Computed values

Crystal  Space group  Method  Result
rhombohedral C3 Si2 Ti5  R-3m  r2SCAN  unit cell volume (hexagonal axes, Z = 3) 370.5 Å³
La2Ni2Sn  P2/m  MACE-MPA-0 (machine-learned potential)  cell volume (5 atoms) 114.9 Å³
Pt7Ge  Fm-3m  PBEsol  unit-cell volume (Z = 4) 481.3 Å³; volume per atom 15.04 Å³
TaMoRuRh5  Pmm2  PBEsol  unit cell volume 112.9 Å³; number of atoms in the cell 8
trigonal Al2 C2 Ti3 V1  P3m1  r2SCAN  unit cell volume (Z = 1) 106.4 Å³; volume per atom 13.31 Å³
rhombohedral Ni1 O5 Sr4  R-3m  r2SCAN+U  conventional cell volume (hexagonal axes, 30 atoms) 456.0 Å³
monoclinic GaC4N2H4Cl3  C2/c  r2SCAN+rVV10  cell volume V 779.0 Å³; number of formula units Z 4
Sr2PdP3  P21/c  r2SCAN  conventional cell volume 541.4 Å³; number of atoms in the cell 24
Mg2FeO3  P21/m  r2SCAN+U  cell volume V 115.3 Å³; number of formula units Z 2; volume per atom 9.610 Å³
MgZnGe2As4  I-4  MACE-MPA-0 (machine-learned potential)  unit cell volume 393.2 Å³; number of atoms in the cell 16
rhombohedral Nb1 Rb3 Se1 Te3  R3m  PBEsol  volume of the unit cell (hexagonal axes) 960.4 Å³; number of formula units Z 3; volume per atom 40.02 Å³
Ca4CdO5  C2/m  r2SCAN  volume of the unit cell (60 atoms) 815.4 Å³